Formula, Space group, Method, Result
Au2Br3, R-3c, DFT-PBE, "cell volume (hexagonal axes, 30 atoms) 814.4 Å³"
monoclinic SbTe3, C2/m, r2SCAN+rVV10, conventional cell volume 808.3 Å³; number of atoms in the cell 24
orthorhombic lanthanum tantalate, -, hybrid DFT (HSE06), conventional cell volume 328.6 Å³; number of formula units Z 4
rhombohedral Al5Zn12La2, R-3m, DFT (r2SCAN), unit cell volume (hexagonal axes) 958.7 Å³; number of formula units Z 3; volume per atom 16.82 Å³